{"formula": "Cs3PrAc2Se6", "sg": "C2/m", "xc": "r2SCAN+rVV10", "hole effective mass along the a axis [m0]": 0.97, "b-axis hole effective mass [m0]": 0.98, "hole effective mass mh* normal to the (001) plane [m0]": 3.0}
{"formula": "triclinic Ga27As25N2", "sg": "No. 1", "xc": "r2SCAN", "mh* along [110] [m0]": 0.18, "hole effective mass at 15° from [101] [m0]": 0.51, "hole effective mass at 17° from [1−1−1] [m0]": 0.88}
{"formula": "monoclinic K3Na3FeCl8", "sg": "No. 12", "xc": "r2SCAN+U+rVV10", "hole effective mass at 24° from [101] [m0]": 47}
{"formula": "orthorhombic SrSc2Se4", "sg": "No. 62", "xc": "r2SCAN+rVV10", "hole effective mass along the a axis [m0]": 0.28, "c-axis hole effective mass [m0]": 1.1, "b-axis hole effective mass [m0]": 1.9}
{"formula": "tetragonal Li2MnSiS4", "sg": "No. 82", "xc": "r2SCAN", "hole eff. mass (ab plane) [m0]": 3.4, "c-axis hole effective mass [m0]": 5.4}
{"formula": "trigonal NaLi2LaAs2", "sg": "No. 164", "xc": "r2SCAN", "hole eff. mass (ab plane) [m0]": 1.6, "c-axis hole effective mass [m0]": 0.22}
{"formula": "BaMnSe2", "sg": "P21/c", "xc": "r2SCAN+rVV10", "b-axis hole effective mass [m0]": 5.4, "c-axis hole effective mass [m0]": 6.7, "effective mass of holes normal to the (100) plane [m0]": 46}
{"formula": "monoclinic CsCeO(AsO4)", "sg": "No. 15", "xc": "r2SCAN", "c-axis hole effective mass [m0]": 0.73, "effective mass of holes normal to the (100) plane [m0]": 17, "b-axis hole effective mass [m0]": 18}
{"formula": "tetragonal Be2GeSiN4", "sg": "No. 82", "xc": "r2SCAN", "hole eff. mass (ab plane) [m0]": 0.87, "c-axis hole effective mass [m0]": 1.1}
{"formula": "tetragonal Nd2Fe2O3Se2", "sg": "No. 139", "xc": "r2SCAN", "hole eff. mass (ab plane) [m0]": 3.7}
{"formula": "trigonal Cs2NaFeH6", "sg": "No. 164", "xc": "r2SCAN", "hole eff. mass (ab plane) [m0]": 48}
{"formula": "Na3ZrF7", "sg": "Cm", "xc": "r2SCAN", "hole effective mass at 18° from the normal to the ab plane [m0]": 5.5, "b-axis hole effective mass [m0]": 6.1, "effective hole mass along a direction 18° from the a axis [m0]": 12}
{"formula": "triclinic C17H10N2O4", "sg": "No. 2", "xc": "r2SCAN+rVV10", "effective hole mass along a direction 15° from the a axis [m0]": 4.6, "hole effective mass at 17° from [101] [m0]": 5.5, "hole effective mass at 8° from the normal to the ac plane [m0]": 36}
{"formula": "NaTlCeS3", "sg": "P21/m", "xc": "r2SCAN+rVV10", "hole effective mass along the a axis [m0]": 0.98, "b-axis hole effective mass [m0]": 2.2, "hole effective mass mh* normal to the (001) plane [m0]": 23}
{"formula": "orthorhombic Na2InF5", "sg": "No. 63", "xc": "r2SCAN", "c-axis hole effective mass [m0]": 1.3}
{"formula": "triclinic C6H8Br2HgN2", "sg": "No. 2", "xc": "r2SCAN+rVV10", "effective hole mass along a direction 4° from the a axis [m0]": 0.89, "hole effective mass at 3° from [01−1] [m0]": 3.5, "hole effective mass at 12° from [111] [m0]": 16}
{"formula": "trigonal Li2HfN2", "sg": "No. 164", "xc": "r2SCAN", "hole eff. mass (ab plane) [m0]": 0.42, "c-axis hole effective mass [m0]": 3.2}
{"formula": "orthorhombic Mn2SnO4", "sg": "No. 74", "xc": "r2SCAN+U", "hole effective mass along the a axis [m0]": 0.98, "c-axis hole effective mass [m0]": 32}
{"formula": "Bi5Al3Br12", "sg": "R-3c", "xc": "r2SCAN+rVV10", "hole eff. mass (ab plane) [m0]": 6.9, "c-axis hole effective mass [m0]": 4.0}
{"formula": "hexagonal La3NiInS7", "sg": "No. 173", "xc": "r2SCAN", "hole eff. mass (ab plane) [m0]": 3.3, "c-axis hole effective mass [m0]": 3.5}
{"formula": "Tm2CrS4", "sg": "Pca21", "xc": "r2SCAN", "b-axis hole effective mass [m0]": 1.6, "hole effective mass along the a axis [m0]": 3.4, "c-axis hole effective mass [m0]": 4.1}
{"formula": "monoclinic CsSb2O4(PO4)", "sg": "No. 12", "xc": "r2SCAN", "b-axis hole effective mass [m0]": 3.5, "effective hole mass along a direction 2° from the a axis [m0]": 21}
{"formula": "monoclinic Sr3Ga10GeO20", "sg": "No. 12", "xc": "r2SCAN", "b-axis hole effective mass [m0]": 1.6, "hole effective mass at 35° from [101] [m0]": 22, "hole effective mass at 21° from [10−1] [m0]": 39}
{"formula": "orthorhombic KCuHfF7", "sg": "No. 63", "xc": "r2SCAN", "c-axis hole effective mass [m0]": 22}
{"formula": "rhombohedral TiW(PO4)3", "sg": "No. 161", "xc": "r2SCAN+U", "c-axis hole effective mass [m0]": 39}
{"formula": "triclinic Na3NiO3", "sg": "No. 2", "xc": "r2SCAN+U", "hole effective mass mh* at 3° from [010] [m0]": 4.6, "effective hole mass along a direction 2° from the a axis [m0]": 17}
{"formula": "monoclinic LiMo3O8", "sg": "No. 12", "xc": "r2SCAN+U", "hole effective mass along the a axis [m0]": 3.8, "b-axis hole effective mass [m0]": 7.8}
{"formula": "tetragonal Cs2TcICl5", "sg": "No. 107", "xc": "r2SCAN+rVV10", "hole eff. mass (ab plane) [m0]": 1.7, "c-axis hole effective mass [m0]": 6.3}
{"formula": "trigonal LaNpO2S", "sg": "No. 156", "xc": "r2SCAN", "hole eff. mass (ab plane) [m0]": 12, "c-axis hole effective mass [m0]": 30}
{"formula": "AlSeBr7", "sg": "Pc", "xc": "r2SCAN+rVV10", "hole effective mass at 27° from [101] [m0]": 2.5, "hole effective mass at 15° from [10−1] [m0]": 13, "b-axis hole effective mass [m0]": 17}
{"formula": "monoclinic Na2CoO3", "sg": "No. 12", "xc": "r2SCAN+U", "effective hole mass along a direction 15° from the a axis [m0]": 2.1, "b-axis hole effective mass [m0]": 3.8, "hole effective mass at 15° from the normal to the ab plane [m0]": 5.2}
{"formula": "Y3MoO7", "sg": "C2221", "xc": "r2SCAN+U", "c-axis hole effective mass [m0]": 1.8, "b-axis hole effective mass [m0]": 3.2, "hole effective mass along the a axis [m0]": 6.5}